Crystal  Symmetry  Theory  Result
TlBi(SO<sub>4</sub>)<sub>2</sub>  R-3  DFT-r2SCAN  unit-cell volume (hexagonal axes, 36 atoms) 557.3 Å³
Sn<sub>4</sub>SiGe<sub>3</sub>  R3m  DFT-r2SCAN  unit-cell volume (hexagonal axes) 683.9 Å³; number of formula units Z 3; volume per atom 28.50 Å³
calcium bismuth titanium oxide CaBi<sub>2</sub>TiO<sub>6</sub>  R3  DFT-PBEsol  unit-cell volume (hexagonal axes) 415.3 Å³; number of formula units Z 3
LaOBr  P4/nmm  rev-vdW-DF2  unit-cell volume (6 atoms) 127.2 Å³; volume per atom 21.20 Å³
Sb<sub>2</sub>TeSe<sub>2</sub>  R-3m  r2SCAN+D4  unit-cell volume (hexagonal axes) 878.4 Å³; number of formula units Z 6
In2PAs  P3m1  PET-OMat-S (machine-learned potential)  unit-cell volume (4 atoms) 112.1 Å³
cadmium magnesium oxide CdMgO<sub>2</sub>  P-4m2  MACE-MPA-0 (machine-learned potential)  unit-cell volume 57.85 Å³; number of formula units Z 1
RbAlO2  I-42d  r2SCAN+D3(BJ)  unit-cell volume 244.2 Å³; number of atoms in the cell 16
NaBe2As2  P-3m1  r2SCAN+rVV10  unit-cell volume 85.60 Å³; number of atoms in the cell 5
gold gallium sulfide AuGaS<sub>2</sub>  Cc  DFT-r2SCAN  unit-cell volume 351.0 Å³; number of formula units Z 4
Ba<sub>4</sub>SrB<sub>3</sub>N<sub>6</sub>  Im-3m  DFT-r2SCAN  unit-cell volume (28 atoms) 512.7 Å³
zinc gallium lead oxide ZnGa<sub>2</sub>PbO<sub>6</sub>  P-6m2  SevenNet-l3i5 (machine-learned potential)  unit-cell volume (Z = 1) 123.6 Å³
In6P3BiSb2  P3m1  DFT-PBEsol  unit-cell volume (12 atoms) 363.5 Å³
Sr3BAsO3  P63/mmc  SevenNet-l3i5 (machine-learned potential)  unit-cell volume (Z = 2) 322.0 Å³
CsCl-type MgAg  -  EAM (force field)  unit-cell volume 39.34 Å³; number of formula units Z 1; volume per atom 19.67 Å³
MgCm<sub>2</sub>TiO<sub>6</sub>  R-3  DFT-r2SCAN  unit-cell volume (hexagonal axes) 352.2 Å³; number of atoms in the cell 30